Computed values

compound  space group  theory  result
TiRbCs2Br6  Pmmn, no. 59  r²SCAN+U+rVV10  average volume per atom 38.6 Å³/atom
TiAg3CsSe4  P-43m, no. 215  r²SCAN+rVV10 shifted to the HSE06 gap  n(0) 2.31; ion-clamped dielectric constant 5.33; refractive index n (λ = 589 nm) 2.50; absorption threshold for vertical transitions at α = 1 μm⁻¹ 2.94 eV; calculated absorption onset energy minus bandgap 0.83 eV; absorption threshold for vertical transitions at α = 10 μm⁻¹ 3.10 eV
NiCuGeS4  Imma, no. 74  r²SCAN  Vzz at the Cu nucleus 0.86 ×10²¹ V/m²; EFG asymmetry parameter η at the Cu site 0.61; magnitude of e²qQ/h at the Cu site 4.60 MHz; Cu NQR frequency ν_NQR (highest line) 2.44 MHz; Vzz at the Ni nucleus -0.85 ×10²¹ V/m²; EFG asymmetry parameter η at the Ni site 0.84
HfGeSe4  I41/a  PBEsol  ΔHf -0.64 eV/atom